| formula | symmetry | functional | remark | net moment per formula unit [μB] |
|---|---|---|---|---|
| Ag2AlSn3Ge3 | Cmcm | r2SCAN meta-GGA | - | 0.00 |
| manganese zinc nitride (Mn3Zn2N) | No. 213 | r2SCAN meta-GGA | - | 0.00 |
| NiMo(BO3)2 | No. 148 | r2SCAN+U | - | 0.00 |
| intermetallic Y2CoNi4Sn3 | No. 115 | optB88-vdW | doubtful; another spin order may be lower | 1.82 |
| IrSi2 | Fm-3m | r2SCAN meta-GGA | - | 0.00 |
| intermetallic FeCo4 | No. 87 | PBEsol+SOC | - | 8.88 |
| lutetium nickel carbide (LuNiC2) | No. 38 | r2SCAN meta-GGA | - | 0.00 |
| CsSrBrCl2 | No. 63 | r2SCAN+rVV10 | - | 0.00 |
| tetragonal W5Si3 | - | r2SCAN meta-GGA | - | 0.00 |
| Hf3Mn8Al | R3m | GGA-PBE | - | 0.00 |
| magnesium chloride (MgCl2) | No. 122 | r2SCAN+rVV10 | - | 0.00 |
| murdochite-type Ni6MnO8 | - | r2SCAN+U | - | 3.0 |